First-principles data

When Ni2Pd2PtFe3 (space group Amm2, orthorhombic) is calculated with PBEsol, the conventional cell volume (Z = 2) is 201.9 Å³.

We ran r2SCAN on Hg3CdS2TeSe (space group Amm2, orthorhombic) and found that its unit-cell volume (16 atoms) is 466.2 Å³ and its volume per atom is 29.14 Å³.

We ran BEEF-vdW on Pt4Ge (space group Cmmm) and found that its unit-cell volume (Z = 2) is 168.1 Å³ and its volume per atom is 16.81 Å³.

We ran r2SCAN on Mg2Ni3W (space group P4/mmm, tetragonal) and found that its unit cell volume (6 atoms) is 80.30 Å³ and its volume per atom is 13.38 Å³.

When GeSnSSe (space group Pmm2, orthorhombic) is calculated with rVV10, the unit cell volume is 198.8 Å³ and the number of formula units Z is 2.

We ran r2SCAN on Hg2TeS (space group Fmmm) and found that its unit cell volume is 846.0 Å³ and its number of formula units Z is 8.

When In2TeSe (space group R3m, rhombohedral) is calculated with LDA, the unit cell volume (hexagonal axes) is 369.3 Å³ and the number of formula units Z is 3.

We ran Stillinger-Weber (force field) on ZnCd6STe6 (space group Cm, monoclinic) and found that its volume of the conventional unit cell (28 atoms) is 887.6 Å³ and its volume per atom is 31.70 Å³.

When CrPt4Cu3 (space group I4/mmm) is calculated with MACE-MPA-0 (machine-learned potential), the volume of the unit cell (16 atoms) is 224.4 Å³.

When Sn2Na3ClF6 (space group R-3c, rhombohedral) is calculated with BEEF-vdW, the unit cell volume (hexagonal axes) is 1360 Å³ and the number of formula units Z is 6.

When ilmenite-type NbLiO3 (space group R-3, rhombohedral) is calculated with SevenNet-0+D3(BJ) (machine-learned potential), the conventional cell volume (hexagonal axes, 30 atoms) is 336.7 Å³.

We ran PBEsol on Ag2GeS3 (space group Cc) and found that its unit cell volume (24 atoms) is 517.4 Å³.